Calculated properties

LuInGa (P-6m2); DFT-PBEsol; formation enthalpy: -0.4 eV/atom
W4ZnGeC2 (P-6m2); DFT-PBEsol; formation enthalpy: 0.1 eV/atom
Rb2VO3 (Cmcm); r2SCAN+U; formation enthalpy: -2.3 eV/atom
SrCaSbI (R3m); rev-vdW-DF2; formation enthalpy: -1.3 eV/atom
SrMg3In (C2/m); DFT-r2SCAN; formation enthalpy: -0.2 eV/atom
Pd6CdSb (P4/mmm); DFT-r2SCAN; formation enthalpy: -0.4 eV/atom
RbAuSeSO8 (P1); DFT-r2SCAN; formation enthalpy: -1.1 eV/atom
silicon carbide (P42/mnm); DFT-HSE06 (remark: doubtful: it includes the strain energy of another functional's geometry); formation enthalpy: -0.2 eV/atom [observed: SiC (β, cubic, F-43m): formation enthalpy = -65.3 kJ/mol, or -0.338 eV/atom (298 K)]